MnSn2B2O6 (space group C2/m) / r²SCAN+U+rVV10 (remark: without LO-TO splitting) / highest Γ-point phonon frequency 1295 cm^-1
NdPS (space group Pnma), Br on S's site, site 4c at 0.48 0.25 0.69, in the growth that favours it most / r²SCAN with HSE06 band edges / ΔEf(q = +1) with the Fermi energy at the VBM -0.56 eV / ΔEf(q = 0) with the Fermi energy at the VBM 0.18 eV
WBaS4 (space group I4_1/amd) / DFT (r2SCAN) / minimum optical phonon frequency ω_min at the Γ point (imaginary modes negative) -35.67 cm^-1 / mean electronic dielectric constant ε∞ 4.311 / n∞ (orientational average) 2.076
Ni2As2O7 (nickel diarsenate) (space group P1) / r²SCAN+U shifted to the HSE06 gap / energy at which direct absorption first reaches 1 per micrometre 4.72 eV / calculated absorption threshold measured from the band-gap energy 0.39 eV / energy at which direct absorption first reaches 10 per micrometre 5.33 eV / α at 589 nm (direct transitions only) 0.00 per μm / maximum theoretical PV efficiency for a 0.5-micrometer-thick absorber (direct absorption only) 0.0 %
K3PmEr2Te6 (space group C2/m) / r²SCAN+rVV10 shifted to the HSE06 gap / zero-frequency electronic refractive index 2.50 / electronic part of the relative permittivity (εel) 6.23 / index of refraction n for 589 nm light 2.79 / long-wavelength birefringence 0.176 / optical anisotropy Δn (589 nm) 0.315 / energy at which direct absorption first reaches 1 per micrometre 2.86 eV
P63mc CuI(10-10) on P-4m2 InGaSb2(100) [zincblende (110)] / r²SCAN+rVV10 with HSE06 band edges / ΔEv (CuI relative to InGaSb2) -0.47 eV / ΔEc (CuI relative to InGaSb2) 2.02 eV
In5Ga2P6As (space group P1), neutral In vacancy (site 2 of 5), 28-atom cell / DFT (r2SCAN) / mean outward displacement of first-shell atoms from the defect site -0.167 Å / largest atomic shift in the host crystal 0.310 Å
YbCaNBr (space group R3m) / DFT (r2SCAN) / Bader volume averaged over Ca sites 13.2 Å3 / Bader volume averaged over Yb sites 16.1 Å3 / Bader volume averaged over N sites 19.2 Å3 / Bader volume averaged over Br sites 30.9 Å3